Task: estimate the an optimally tuned hybrid (PBE-based) result for AlTaO4 (P3121).
Answer: tuned share of exact exchange at short range 32.5 % and spread of the Wannier function that it's tuned on 1.10 Å²

Task: estimate the an optimally tuned hybrid (PBE-based) result for 1T-ZrSe2.
Answer: tuned share of exact exchange at short range 27.3 % and spread of the Wannier function that it's tuned on 2.77 Å²

Q: What does an optimally tuned hybrid (PBE-based) give for Ca2PbO4 (Pbam)?
A: The tuned share of exact exchange at short range is 20.3 % and the spread of the Wannier function that it's tuned on is 1.11 Å².

Task: estimate the an optimally tuned hybrid (PBE-based) result for Mg3HgTe4 (P-43m).
Answer: tuned share of exact exchange at short range 34.0 % and spread of the Wannier function that it's tuned on 7.93 Å²

Q: What does an optimally tuned hybrid (PBE-based) give for thortveitite-type Sc2Ge2O7 (C2/m)?
A: The tuned share of exact exchange at short range is 32.0 % and the spread of the Wannier function that it's tuned on is 0.86 Å².